First-principles data

1. Mg$_{2}$Sb$_{2}$Se$_{3}$SI$_{2}$ (Cm, no. 8): vdW-DF cell volume (20 atoms) 603.1 Å³
2. Ir$_{3}$Pt$_{4}$Cu (P4/mmm, no. 123): r2SCAN unit cell volume (8 atoms) 115.5 Å³, volume per atom 14.43 Å³
3. Cd2SeTe (P3m1): PBEsol unit cell volume 124.7 Å³, number of formula units Z 1
4. TlBaSnSbTe5 (Cmc21): r2SCAN+rVV10 volume of the conventional unit cell 1281 Å³, number of atoms in the cell 36, volume per atom 35.59 Å³
5. Ga3AlNAs3 (Pm): LDA unit cell volume 149.9 Å³, number of atoms in the cell 8
6. Ta2Fe3Ga (P63/mmc): r2SCAN volume of the conventional unit cell 163.9 Å³, number of atoms in the cell 12, volume per atom 13.66 Å³
7. Hg$_{2}$B$_{2}$O$_{5}$ (C2/c, no. 15): r2SCAN+rVV10 volume of the conventional unit cell (Z = 4) 506.9 Å³
8. scacchite (MnCl$_{2}$): B3LYP (remark: it relaxed far from the starting structure) unit cell volume (hexagonal axes) 326.2 Å³, number of atoms in the cell 9
9. Cu$_{2}$AlGaS$_{4}$ (I-4, no. 82): HSE06 conventional cell volume 301.0 Å³, number of formula units Z 2
10. Ge$_{3}$As$_{4}$ (P-43m, no. 215): PBEsol conventional cell volume (7 atoms) 159.0 Å³
11. Ca$_{6}$TiO$_{8}$ (Fm-3m, no. 225): r2SCAN+rVV10 volume of the conventional unit cell 827.4 Å³, number of atoms in the cell 60, volume per atom 13.79 Å³
12. BaPbTe$_{2}$ (R3m, no. 160): PET-MAD-S 1.6 (machine-learned potential) unit cell volume (hexagonal axes) 469.0 Å³, number of formula units Z 3
13. C$_{19}$H$_{15}$FO$_{2}$ (P-1, no. 2): r2SCAN+rVV10 volume of the conventional unit cell 699.3 Å³, number of formula units Z 2
14. Zr$_{2}$MoAg (P4/mmm, no. 123): SevenNet-l3i5 (machine-learned potential) (remark: doubtful: it relaxed to a cell whose proportions differ from the given one's by over 8%) conventional cell volume (4 atoms) 79.91 Å³
15. NaNO$_{3}$ (Pmmn, no. 59): PBEsol cell volume 118.2 Å³, number of formula units Z 2, volume per atom 11.82 Å³
16. K2N2Cl (C2/m): PET-MAD-S 1.6 (machine-learned potential) cell volume 236.8 Å³, number of atoms in the cell 10
17. FeRu$_{4}$Zn$_{2}$Ge (P4/mmm, no. 123): r2SCAN unit cell volume 105.4 Å³, number of formula units Z 1
18. BiNi$_{2}$TiO$_{6}$ (R3, no. 146): r2SCAN+U+rVV10 unit cell volume (hexagonal axes, 240 atoms) 2690 Å³, volume per atom 11.21 Å³
19. Ni$_{5}$Li$_{2}$Sn (I4/mmm, no. 139): HSE06 cell volume V (Z = 2) 187.0 Å³
20. Hf$_{3}$Rh$_{2}$PdAl$_{3}$ (P-62m, no. 189): r2SCAN cell volume (9 atoms) 152.6 Å³
21. ilmenite CoMnO$_{3}$: r2SCAN cell volume V (hexagonal axes, Z = 6) 284.0 Å³
22. Ni3Pd2 (R-3m): r2SCAN unit cell volume (hexagonal axes, Z = 3) 189.5 Å³, volume per atom 12.63 Å³
23. Cs$_{2}$Ga$_{2}$SeTe$_{3}$ (C2, no. 5): LDA volume of the conventional unit cell 559.9 Å³, number of formula units Z 2, volume per atom 34.99 Å³
24. Na$_{2}$V$_{2}$B$_{2}$O$_{9}$ (R-3, no. 148): r2SCAN volume of the conventional unit cell (hexagonal axes) 587.7 Å³, number of formula units Z 3
25. ThSnTe$_{3}$ (Pnma, no. 62): r2SCAN+rVV10 cell volume V 682.6 Å³, number of formula units Z 4
26. YScAl$_{2}$N$_{4}$ (R-3m, no. 166): PET-MAD-S 1.6 (machine-learned potential) cell volume (hexagonal axes, Z = 3) 253.4 Å³, volume per atom 10.56 Å³
27. Zn$_{6}$NPBi$_{2}$ (Fm-3m, no. 225): PET-OMat-S (machine-learned potential) unit cell volume 755.6 Å³, number of atoms in the cell 40
28. Mg$_{3}$Cr$_{2}$N$_{6}$ (P1, no. 1): r2SCAN unit cell volume (11 atoms) 143.4 Å³, volume per atom 13.04 Å³
29. CoPbF$_{6}$ (R-3, no. 148): r2SCAN conventional cell volume (hexagonal axes) 333.4 Å³, number of formula units Z 3
30. Lu$_{2}$AgTaO$_{6}$ (R3, no. 146): r2SCANh unit cell volume (hexagonal axes, Z = 3) 393.3 Å³, volume per atom 13.11 Å³
31. MoB$_{3}$P$_{5}$ (P3m1, no. 156): r2SCAN conventional cell volume 118.5 Å³, number of atoms in the cell 9
32. Mg$_{3}$Ca (Fm-3m, no. 225): rSCAN conventional cell volume (16 atoms) 417.2 Å³